DFT results

[r2SCAN+U] Li2VF4 (Imma): net spin moment = 0.00 Bohr magnetons per atom